Simulation summary

Within r2SCAN+U+rVV10, Ti2TlCl6 in No. 12 is found to have a fully spin-polarised energy range at the top of the valence band of 2.11 eV and an E_CBM(opposite spin) − E_CBM of 1.39 eV.